triclinic Ge₄Se₃S (No. 2), neutral Se vacancy (V_Se), 2i site at (0.3, 0.81, 0.85), Se-rich conditions
functional: r²SCAN+rVV10
formation energy E_f: 2.4 eV

rhombohedral cesium cerium yttrium selenide Cs₃CeY₃Se₈ (No. 166)
functional: r²SCAN+rVV10
Se 4p orbital occupancy per atom: 4.8
VBM-referenced center of mass of the occupied Se 4p partial DOS: -1.32 eV

orthorhombic HoPdSn intermetallic (No. 62)
functional: r2SCAN meta-GGA
ħω_p,a: 3.7 eV
plasma energy ħω_p in the b direction: 4.3 eV
ωp (E ∥ c): 3.6 eV

cubic TiN(100) grown on tetragonal Ni₃P(110)
functional: r²SCAN+rVV10
separation work: 2.48 J m⁻²
shortest distance across the interface: 1.96 Å
contact potential difference: -2.04 eV

TaNbAs2 (Imm2)
functional: r2SCAN meta-GGA
remark: metallic, and in good metals electrons carry most of the heat
B/G ratio: 1.78
vl: 5.58 km/s
transverse acoustic velocity: 3.17 km/s
average acoustic velocity: 3.52 km/s
Debye temperature θD: 404 K
κL,min: 0.98 W/m-K

hexagonal magnesium zinc nitride Mg₈ZnN₆ (No. 193)
functional: r2SCAN meta-GGA
Bader volume averaged over Mg sites: 5.4 Å^3
Bader volume averaged over Zn sites: 12.2 Å^3
Bader volume averaged over N sites: 21.8 Å^3

trigonal Zr₃Se₄Te₂ (No. 164)
functional: rVV10
density of states N(E) averaged over approximately EF ± 0.2 eV: 0.232 states/eV per atom
Hill-averaged shear modulus GH: 19.64 GPa
isotropic Young's modulus in the Voigt–Reuss–Hill (VRH) scheme: 48.95 GPa
C11: 86.23 GPa
C12: 20.11 GPa
C13: 13.25 GPa

Au(111) on MgWO4(010) (wolframite structure)
functional: r²SCAN+rVV10
remark: this method failed a lab check: a work of adhesion's change between two substrates
ideal work of separation (W_sep): 0.52 J m⁻²
work of adhesion (lesser of the work of separation and twice the metal surface energy): 0.52 J m⁻²
contact angle (CA): 125 degrees

monoclinic rubidium barium uranium sulfide Rb₃Ba₂US₆ (No. 12)
functional: r²SCAN+rVV10
average Rb Bader charge: 0.80 e
average Ba Bader charge: 1.46 e
average U Bader charge: 2.21 e
average S Bader charge: -1.26 e

cubic CrPt₆Cu intermetallic (No. 225)
functional: r2SCAN meta-GGA
d(log moment)/d(log volume): 0.73
incompressibility K: 238 GPa

kawazulite (Bi₂Te₂Se), Se vacancy (V_Se)
functional: r²SCAN+rVV10 with HSE06 band edges
remark: further charges may be stable
transition level ε(0/+2) measured from the VBM: 0.61 eV
transition level ε(0/+2) measured down from the CBM: 0.10 eV

ZnAs2O4 (P21/c), interstitial Zn
functional: HSE06 hybrid DFT
remark: further charges may be stable
transition level ε(0/+2) measured from the VBM: 2.90 eV
transition level ε(0/+2) measured down from the CBM: 1.94 eV

Sc2Mg3Ag2Au (P-4m2)
functional: r2SCAN meta-GGA
electric field gradient Vzz at Sc: -1.11 ×10²¹ V/m²
(Vxx − Vyy)/Vzz at the Sc site: 0.50
Sc quadrupolar coupling constant CQ (absolute value): 5.89 MHz
highest nuclear quadrupole resonance frequency of scandium: 1.23 MHz

hexagonal Zr₃C₂Bi (No. 194)
functional: r2SCAN meta-GGA
bandwidth of hyperbolic dispersion: 0.00 eV
interband ε2 averaged over 800–2500 nm: 31

orthorhombic strontium manganese iron oxide Sr₆Mn₃FeO₁₄ (No. 38)
functional: r²SCAN+U
average Sr Bader charge: 1.60 e
average Mn Bader charge: 1.99 e
average Fe Bader charge: 1.96 e
average O Bader charge: -1.25 e

Pb2SmAl3O8 (Pn-3m), V on Al's site
functional: HSE06 hybrid DFT
remark: further charges may be stable; The perfect crystal gains by a distortion that a defect or a carrier set off in another calculation, so it is probably unstable at 0 K, and these numbers are for the undistorted form; 4f levels left out
transition level ε(+1/+2) measured from the VBM: 1.87 eV
transition level ε(+1/+2) measured down from the CBM: 2.21 eV
transition level ε(0/+1) measured from the VBM: 3.02 eV
transition level ε(0/+1) measured down from the CBM: 1.05 eV

bcc Mo(110) grown on cubic Si(110)
functional: r²SCAN+rVV10
shortest distance across the interface: 2.42 Å
interface dipole potential step ΔV: -0.15 eV

monoclinic rubidium antimonide RbSb (No. 14)
functional: r²SCAN+rVV10 shifted to the HSE06 gap
589 nm refractive index along an indicatrix axis inclined at 10° to a: 2.99
n(589 nm) at 14° from c: 3.10
index of refraction along b at a wavelength of 589 nm: 3.78

cubic SrPdAu₄ intermetallic (No. 216)
functional: DFT (PBEsol)
mean atomic volume: 19 Å³/atom

Y2CSe (P63/mmc)
functional: DFT (PBEsol)
bulk modulus B: 105 GPa

orthorhombic La₃TaO₇(110) grown on wurtz-kesterite Ag₂ZnSiS₄(010)
functional: r²SCAN+rVV10
separation work: 1.21 J m⁻²
shortest distance across the interface: 1.83 Å
interface dipole potential step ΔV: -2.64 eV

trigonal barium manganese scandium oxide Ba₃Mn₂ScO₉ (No. 164)
functional: r²SCAN+U
average Ba Bader charge: 1.57 e
average Mn Bader charge: 1.99 e
average Sc Bader charge: 2.07 e
average O Bader charge: -1.20 e

trigonal Ni₅Cu₃In₄ intermetallic (No. 156), at 8 GPa
functional: DFT-LDA
density of states N(E) averaged over approximately EF ± 0.4 eV: 0.531 states/eV per atom

tetragonal LiBaTeF (No. 129)
functional: r2SCAN meta-GGA
shear elastic modulus: 23 GPa
Young's modulus: 56 GPa

monoclinic rubidium thallium iron bromide RbTlFeBr₄ (No. 4)
functional: r²SCAN+U+rVV10
electron DOS effective mass: 11 mₑ
effective DOS Nc (T = 300 K): 8.9e+20 per cm³
energy offset of the next same-spin conduction band: 0.23 eV
hole mass: 6.6 mₑ
mh* (DOS): 5.4 mₑ
hole effective density of states (Nv) at 300 K: 3.1e+20 per cm³

orthorhombic CaF₂ (calcium fluoride) (No. 62)
functional: r2SCAN meta-GGA
B/G ratio: 2.36
vl: 6.16 km/s
transverse acoustic velocity: 3.21 km/s
average acoustic velocity: 3.59 km/s
Debye temperature θD: 463 K
κL,min: 1.3 W/m-K
experiment: CaF2 (fluorite, Fm-3m): longitudinal speed of sound 6.68 km/s (isotropic polycrystalline average), transverse speed of sound 3.62 km/s, Debye temperature 474 K (calorimetric)

orthorhombic yttrium cobalt carbide Y₃CoC₄ (No. 71)
functional: r2SCAN meta-GGA
mean atomic volume: 14 Å³/atom

Pb8Te (I4/mmm)
functional: r2SCAN meta-GGA
ρλ along the worst axis: 14.0 ×10⁻¹⁶ Ω m²

tetragonal CaSO₄ (calcium sulfate) (No. 88)
functional: r2SCAN meta-GGA
mass density: 3.31 g/cc
E_coh per atom: 5.07 eV/atom
experiment: CaSO4 (Cmcm): cohesive energy 2887.8 kJ/mol (298 K, enthalpy of atomisation at 298.15 K); CaSO4 (anhydrite, Cmcm): density 2.98 g/cm³ (from specific gravity)

α-alumina (No. 167), Zr-Ge pair (Zr_Al–Ge_Al)
functional: HSE06 hybrid DFT
metastable transition level ε(+1/+2) measured from the VBM: 5.25 eV
metastable transition level ε(+1/+2) measured down from the CBM: 2.86 eV
metastable transition level ε(0/+1) measured from the VBM: 4.10 eV
metastable transition level ε(0/+1) measured down from the CBM: 4.01 eV

F-43m InAs(110) on P-4m2 Si3Ge(112) [diamond structure (110)]
functional: r²SCAN+rVV10
separation work: 1.54 J m⁻²
shortest distance across the interface: 2.36 Å
interface dipole potential step ΔV: -0.551 eV

hexagonal tungsten bronze-type aluminum fluoride, temp. 300 K
functional: r2SCAN meta-GGA
cutoff frequency for 50% of the phonon heat transport in 100 nm grains: 170 cm^-1
cutoff frequency for 90% of the phonon heat transport in 100 nm grains: 448 cm^-1